1. alpha-V₂O₅, at 300 kelvin: r2SCAN+rVV10 100 × F_cubic/F_harmonic at classical thermal displacements 15, percentage contribution of four-phonon processes to the scattering of heat-carrying phonons 13, coherence contribution to lattice thermal conductivity in percent 6
2. FeIn2O4 [I41/amd], at 300 K: r2SCAN+U 100 × F_cubic/F_harmonic at classical thermal displacements 18, percentage contribution of four-phonon processes to the scattering of heat-carrying phonons 9, coherence contribution to lattice thermal conductivity in percent 4
3. Ba3TeSe2 [P-3m1], at 300 K: r2SCAN+rVV10 100 × F_cubic/F_harmonic at classical thermal displacements 21, percentage contribution of four-phonon processes to the scattering of heat-carrying phonons 15, coherence contribution to lattice thermal conductivity in percent 2
4. BaSnP2Se8 [P-3], at 300 K: r2SCAN+rVV10 100 × F_cubic/F_harmonic at classical thermal displacements 20, percentage contribution of four-phonon processes to the scattering of heat-carrying phonons 18, coherence contribution to lattice thermal conductivity in percent 37
5. TaCl4 [C2/m], at 600 K: r2SCAN+rVV10 100 × F_cubic/F_harmonic at classical thermal displacements 23, percentage contribution of four-phonon processes to the scattering of heat-carrying phonons 31, coherence contribution to lattice thermal conductivity in percent 10
6. monoclinic Al3 As1 Te3 [Cm, #8], at 600 kelvin: r2SCAN+rVV10 100 × F_cubic/F_harmonic at classical thermal displacements 24, percentage contribution of four-phonon processes to the scattering of heat-carrying phonons 21, coherence contribution to lattice thermal conductivity in percent 2
7. trigonal Ba2 H2 Se1 [P3̄m1, #164], at 300 kelvin: r2SCAN+rVV10 100 × F_cubic/F_harmonic at classical thermal displacements 22, percentage contribution of four-phonon processes to the scattering of heat-carrying phonons 9, coherence contribution to lattice thermal conductivity in percent 1
8. monoclinic Bi2 Se3 [P2₁/m, #11], at 300 kelvin: r2SCAN+rVV10 100 × F_cubic/F_harmonic at classical thermal displacements 21, percentage contribution of four-phonon processes to the scattering of heat-carrying phonons 10, coherence contribution to lattice thermal conductivity in percent 20
9. zircon TbVO₄, at 600 kelvin: r²SCAN 100 × F_cubic/F_harmonic at classical thermal displacements 19, percentage contribution of four-phonon processes to the scattering of heat-carrying phonons 11, coherence contribution to lattice thermal conductivity in percent 11
10. rhombohedral La1 O6 Sb1 Sr2 [R3̄, #148], at 300 kelvin: r²SCAN 100 × F_cubic/F_harmonic at classical thermal displacements 15, percentage contribution of four-phonon processes to the scattering of heat-carrying phonons 24, coherence contribution to lattice thermal conductivity in percent 33
11. orthorhombic Cu1 O3 Y1 [Pnma, #62], at 600 kelvin: r²SCAN 100 × F_cubic/F_harmonic at classical thermal displacements 22, percentage contribution of four-phonon processes to the scattering of heat-carrying phonons 8, coherence contribution to lattice thermal conductivity in percent 11
12. cubic ZrC, at 300 kelvin: r²SCAN 100 × F_cubic/F_harmonic at classical thermal displacements 10, percentage contribution of four-phonon processes to the scattering of heat-carrying phonons 4, coherence contribution to lattice thermal conductivity in percent 0.00